First-principles data

wolframite-type InVO4 (space group P2/c) by PBEsol => cell volume 131.7 Å³, number of atoms in the cell 12
Ge3SiO8 (space group P2/m) by CHGNet 0.3.0 (machine-learned potential) => cell volume 111.5 Å³, number of atoms in the cell 12, volume per atom 9.293 Å³
PtSe (space group P42/mmc) by SG4 => cell volume 84.88 Å³, number of atoms in the cell 4
GdZrSb (space group I4/mmm, No. 139) by r²SCAN => cell volume (Z = 4) 310.7 Å³, volume per atom 25.89 Å³
Ag (space group Fm-3m) by PBE => cell volume (4 atoms) 71.34 Å³, volume per atom 17.84 Å³
Cr$_6$PdGa$_4$ (space group Cmc2$_1$, No. 36) by r²SCAN => cell volume 665.3 Å³, number of atoms in the cell 44, volume per atom 15.12 Å³
LaAgSeTe (space group R$\bar{3}$m, No. 166) by r²SCAN+SOC => cell volume (hexagonal axes, Z = 6) 714.0 Å³
RhSbSe (space group Pca2$_1$, No. 29) by r²SCAN => cell volume 241.2 Å³, number of atoms in the cell 12
Zr$_2$Co$_2$Cu (space group P4/mbm, No. 127) by r²SCAN+rVV10 => cell volume (Z = 2) 151.8 Å³
Na2IrN (space group Immm) by r²SCAN => cell volume 141.6 Å³, number of formula units Z 2
face-centered cubic elemental lithium by MEAM (force field) => cell volume 85.02 Å³, number of atoms in the cell 4, volume per atom 21.25 Å³
wurtzite AlAs (space group P63mc) by r²SCAN+D3(BJ) => cell volume 90.58 Å³, number of formula units Z 2
hexagonal Pd$_2$Ge (space group P$\bar{6}$2m, No. 189) by r²SCAN => cell volume (Z = 3) 135.5 Å³
AlGaTe3 (space group Cc) by LDA => cell volume (20 atoms) 606.7 Å³
LiH3N3C3Se3Cl (space group R3m) by PBEsol0 => cell volume (hexagonal axes, Z = 3) 746.6 Å³
Zr$_4$Co$_3$Ga (space group P4/mmm, No. 123) by SOGGA11 => cell volume (8 atoms) 138.2 Å³, volume per atom 17.28 Å³
PtCo$_2$NiSi$_4$ (space group Pm, No. 6) by PBE => cell volume 102.3 Å³, number of formula units Z 1
Mn$_2$FeGe (space group F$\bar{4}$3m, No. 216) by r²SCAN (remark: doubtful: the run may have ended in a false, metastable or unconverged electronic or spin state) => cell volume (16 atoms) 202.0 Å³, volume per atom 12.63 Å³
In$_3$Li$_5$O$_4$ (space group C2/m, No. 12) by SevenNet-0 (machine-learned potential) => cell volume 346.8 Å³, number of formula units Z 2
Cd$_2$TeSe (space group P$\bar{4}$m2, No. 115) by PBEsol => cell volume 124.8 Å³, number of atoms in the cell 4
K$_2$CdGeCl$_6$ (space group R3, No. 146) by r²SCAN+SOC => cell volume (hexagonal axes) 824.0 Å³, number of formula units Z 3, volume per atom 27.47 Å³
CsNa(BF$_4$)$_2$ (space group R$\bar{3}$, No. 148) by r²SCAN => cell volume (hexagonal axes) 548.6 Å³, number of atoms in the cell 36
CoPd (space group P6$_3$/mmc, No. 194) by r²SCAN => cell volume (4 atoms) 52.47 Å³, volume per atom 13.12 Å³
CsNa$_2$InBr$_6$ (space group R3, No. 146) by r²SCAN+rVV10 => cell volume (hexagonal axes) 978.6 Å³, number of atoms in the cell 30, volume per atom 32.62 Å³
Zr$_2$Fe$_2$Sn (space group P4/mbm, No. 127) by r²SCAN => cell volume (10 atoms) 180.2 Å³, volume per atom 18.02 Å³
Ca$_2$Pd$_2$Zn (space group Immm, No. 71) by r²SCAN => cell volume (10 atoms) 212.1 Å³
UPd2Si2 (space group I4/mmm, no. 139) by MACE-MPA-0 (machine-learned potential) => cell volume (Z = 2) 171.5 Å³, volume per atom 17.15 Å³
Ca$_2$TeSe (space group P4/mmm, No. 123) by PBEsol => cell volume 113.8 Å³, number of atoms in the cell 4
NaCdCl$_3$ (space group Pm$\bar{3}$m, No. 221) by r²SCAN => cell volume 138.6 Å³, number of formula units Z 1, volume per atom 27.71 Å³
LiAgH2 (space group R-3m) by LDA => cell volume (hexagonal axes, Z = 3) 105.8 Å³
Pb$_7$Ge$_4$Si (space group P3m1, No. 156) by r²SCAN+SOC => cell volume (12 atoms) 396.1 Å³
LaCN$_2$Br (space group P2$_1$/m, No. 11) by PET-OMat-S (machine-learned potential) => cell volume (Z = 2) 172.2 Å³